With PET-OMAD-S (machine-learned potential), we obtain for SnGeSi (P-3m1) a volume of the conventional unit cell of 152.1 Å³, a number of formula units Z of 2 and a volume per atom of 25.35 Å³.
With PET-OMAD-S (machine-learned potential), we obtain for GeSi3 (R3m) a volume of the conventional unit cell (hexagonal axes, 12 atoms) of 247.2 Å³.
Calculations on Pd5CuSn2 (Pmm2) with PET-OMat-S (machine-learned potential) yield a cell volume V (8 atoms) of 128.8 Å³.
With rSCAN, we obtain for SrAl2Se4 (Cccm) a unit cell volume (Z = 4) of 757.4 Å³.
With r²SCAN, we obtain for ZrNiSn (P63mc) a volume of the conventional unit cell of 110.9 Å³ and a number of atoms in the cell of 6.
Calculations on Nb5CN4 (I4/m) with GGA-PBEsol yield a unit-cell volume (20 atoms) of 212.6 Å³.
With mBEEF, we obtain for YLuGe2O7 (C2) a unit-cell volume (Z = 2) of 304.6 Å³ and a volume per atom of 13.84 Å³.
With r2SCAN+U, we obtain for CaV3O6 (P42/nmc) a volume of the conventional unit cell (40 atoms) of 416.0 Å³ and a volume per atom of 10.40 Å³.